{"formula": "orthorhombic V₄GaAl", "sg": "Cmmm", "xc": "DFT (r2SCAN)", "largest local spin moment inside an integration sphere [Bohr magnetons]": 0.94}
{"formula": "orthorhombic KPb₂IrO₆", "sg": "Pnnm", "xc": "DFT (r2SCAN)", "largest local spin moment inside an integration sphere [Bohr magnetons]": 0.62, "energy difference E_non-AM − E_AM between the most stable non-altermagnetic and altermagnetic orders [meV per magnetic atom]": -4.2}
{"formula": "triclinic CaFe₄(PO₄)₄", "sg": "P-1", "xc": "r²SCAN+U", "largest local spin moment inside an integration sphere [Bohr magnetons]": 3.89}
{"formula": "hexagonal AuVSe₂", "sg": "P6₃/mmc", "xc": "DFT (r2SCAN)", "largest local spin moment inside an integration sphere [Bohr magnetons]": 1.52}
{"formula": "monoclinic Nb₆FeRu₅", "sg": "C2/m", "xc": "DFT (r2SCAN)", "largest local spin moment inside an integration sphere [Bohr magnetons]": 2.28}
{"formula": "rhombohedral ZrTi₃Se₆", "sg": "R-3", "xc": "DFT (r2SCAN)", "largest local spin moment inside an integration sphere [Bohr magnetons]": 0.84}
{"formula": "CaAc2VO6", "sg": "P21/c", "xc": "r²SCAN+U", "largest local spin moment inside an integration sphere [Bohr magnetons]": 0.78, "energy difference E_non-AM − E_AM between the most stable non-altermagnetic and altermagnetic orders [meV per magnetic atom]": -1.9}